DFT results

formula	space group	system	method	remark	result
orthorhombic calcium bismuth tantalate	-	V<sub>Bi</sub>	r²SCAN with HSE06 band edges	further charges may be stable	zero phonon line (electron capture at charge +1) 2.46 eV; relaxation energy (electron capture at charge +1) 1.54 eV; mean phonon energy (electron capture at charge +1) 84 meV; classical barrier to nonradiative capture (electron capture at charge +1) 0.14 eV; emission peak if radiative (electron capture at charge +1) 0.92 eV; emission width at 300 K (electron capture at charge +1) 0.88 eV
Li7TaO6	R3	F on O's site, site 9b at 0.05 0.68 0.09	r²SCAN with HSE06 band edges	-	zero phonon line (hole capture at charge 0) 5.22 eV; mean phonon energy (hole capture at charge 0) 85 meV; emission peak if radiative (hole capture at charge 0) 3.98 eV
Ba(ClO3)2·H2O	C2/c	K on Ba's site	r²SCAN with HSE06 band edges	further charges may be stable	zero phonon line (electron capture at charge 0) 5.33 eV; relaxation energy (electron capture at charge 0) 1.19 eV; mean phonon energy (electron capture at charge 0) 188 meV; classical barrier to nonradiative capture (electron capture at charge 0) 3.60 eV; emission peak if radiative (electron capture at charge 0) 4.14 eV
triclinic Ba<sub>3</sub>Nb<sub>2</sub>O<sub>2</sub>(PO<sub>4</sub>)<sub>4</sub>	P-1, triclinic	O<sub>i</sub>	r²SCAN with HSE06 band edges	further charges may be stable	zero phonon line (electron capture at charge +1) 3.64 eV; relaxation energy (electron capture at charge +1) 1.60 eV; mean phonon energy (electron capture at charge +1) 81 meV; classical barrier to nonradiative capture (electron capture at charge +1) 0.65 eV; emission peak if radiative (electron capture at charge +1) 2.04 eV; emission width at 300 K (electron capture at charge +1) 0.89 eV
Wadsley–Roth Nb<sub>9</sub>O<sub>21</sub>(PO<sub>4</sub>)	I-4, tetragonal	O<sub>i</sub>	r²SCAN with HSE06 band edges	By its imaginary polar vibration the perfect crystal would distort at 0 K, and these numbers are for the undistorted form	zero phonon line (electron capture at charge +1) 2.15 eV; relaxation energy (electron capture at charge +1) 1.75 eV
cubic Ag<sub>3</sub>NbS<sub>4</sub>	P-43m, cubic	S<sub>i</sub>	r²SCAN+rVV10 with HSE06 band edges	further charges may be stable	zero phonon line (hole capture at charge -1) 2.11 eV; relaxation energy (hole capture at charge -1) 0.12 eV; mean phonon energy (hole capture at charge -1) 35 meV; classical barrier to nonradiative capture (hole capture at charge -1) 8.13 eV; emission peak if radiative (hole capture at charge -1) 1.99 eV; emission width at 300 K (hole capture at charge -1) 0.20 eV
orthorhombic Ba<sub>2</sub>SrAs<sub>4</sub>	Fdd2, orthorhombic	Te<sub>As</sub>, Wyckoff site 16b, x = 0.09, y = 0.33, z = 1.0	r²SCAN+rVV10 with HSE06 band edges	-	zero phonon line (electron capture at charge +1) 0.62 eV; relaxation energy (electron capture at charge +1) 0.38 eV; mean phonon energy (electron capture at charge +1) 14 meV; lower bound on the Huang Rhys factor (electron capture at charge +1) 27.1; classical barrier to nonradiative capture (electron capture at charge +1) 0.04 eV
triclinic Au<sub>3</sub>ScO<sub>6</sub>	P-1, triclinic	Cr<sub>Sc</sub>	r²SCAN with HSE06 band edges	-	zero phonon line (electron capture at charge +1) 1.64 eV; relaxation energy (electron capture at charge +1) 0.28 eV; mean phonon energy (electron capture at charge +1) 66 meV; lower bound on the Huang Rhys factor (electron capture at charge +1) 4.3; classical barrier to nonradiative capture (electron capture at charge +1) 1.62 eV; emission peak if radiative (electron capture at charge +1) 1.35 eV